cubic VN(100)/monoclinic MoO2(10-1) interface, lattice match 2
functional: r2SCAN+rVV10
interface separation energy: 1.52 J m⁻²
shortest interatomic distance across the interface: 1.95 Å
ΔΦ (VN relative to MoO2): -1.03 eV